DFT results

O12Rb2Te3Y (space group R-3m)
functional: DFT (r2SCAN)
magnetization: 0.041 T
spin polarization P at the Fermi energy: -95 %

Lu2S3 (space group R-3c)
functional: DFT (r2SCAN)
√⟨u²⟩ per Cartesian component for Lu at 298 K: 0.086 Å
√⟨u²⟩ per Cartesian component for S at 298 K: 0.093 Å